DFT results

Crystal, Space group, measured, Theory, Result
Y2SiO4(CO3), P-1, density = 4.47 g/cm³ (iimoriite), r²SCAN, ΔE_hull 0.0 meV/atom; E_coh 6.79 eV per atom; D_calc 4.36 g cm⁻³
KNpF6, P-31c, -, r²SCAN, ΔE_hull 2 meV/atom; E_coh 4.83 eV per atom; D_calc 4.05 g cm⁻³; E_form (SOC) -3.511 eV per atom
LuAlCO, P6_3mc, -, r²SCAN, ΔE_hull 0.0 meV/atom; E_coh 6.48 eV per atom; D_calc 7.52 g cm⁻³
BiNiPuO6, P-31c, -, r2SCAN+U, ΔE_hull 29 meV/atom; D_calc 8.28 g cm⁻³; E_form (SOC) -1.889 eV per atom
TlBi5S8, Cm, -, r2SCAN+rVV10, ΔE_hull 62 meV/atom; E_coh 3.24 eV per atom; D_calc 6.19 g cm⁻³; E_form (SOC) -0.275 eV per atom
Na2Pb3ZrTe6, C2/m, -, r2SCAN+rVV10, ΔE_hull 25 meV/atom; E_coh 3.50 eV per atom; D_calc 6.62 g cm⁻³; E_form (SOC) -0.734 eV per atom
C10H16O2, Cc, -, r2SCAN+rVV10, ΔE_hull 105 meV/atom; E_coh 4.55 eV per atom; D_calc 1.33 g cm⁻³
KCaAt3, Cmcm, -, r2SCAN+rVV10, ΔE_hull 3 meV/atom; D_calc 5.53 g cm⁻³; E_form (SOC) -1.408 eV per atom
C18H18O2, P-1, -, r2SCAN+rVV10, ΔE_hull 152 meV/atom; E_coh 5.04 eV per atom; D_calc 1.35 g cm⁻³
Li2UBr6, P-31c, -, r2SCAN+rVV10, ΔE_hull 0.0 meV/atom; E_coh 3.69 eV per atom; D_calc 4.75 g cm⁻³
Mn2Fe3Cr(PO4)6, P1, -, r2SCAN+U, ΔE_hull 49 meV/atom; D_calc 3.45 g cm⁻³
Cs2K3AuP2, P6_3/mmc, -, r2SCAN+rVV10, ΔE_hull 0.0 meV/atom; E_coh 2.39 eV per atom; D_calc 3.81 g cm⁻³; E_form (SOC) -0.493 eV per atom